DFT results

According to PBEsol+DMFT, half-Heusler BiRhZr has a largest lasting moment of a d shell in the paramagnet of 0.000 μB and a largest instantaneous moment of a d shell of 1.161 μB.
At the PBEsol+DMFT level, hexagonal Sn₅GaMn₆Zr [No. 187] shows a largest lasting moment of a d shell in the paramagnet of 3.029 μB and a largest instantaneous moment of a d shell of 3.319 μB.
According to PBEsol+DMFT, FeCo4AgGa2 [P4/mmm] has a largest lasting moment of a d shell in the paramagnet of 2.471 μB and a largest instantaneous moment of a d shell of 2.707 μB.
According to PBEsol+DMFT, a tetragonal Al₅Ni₃Pt₂(1 1 0) slab [No. 123] (6.3 Å thick) has a largest lasting moment of a d shell in the paramagnet of 0.093 μB, a largest instantaneous moment of a d shell of 0.948 μB and a mass enhancement of the quasiparticles of 1.157.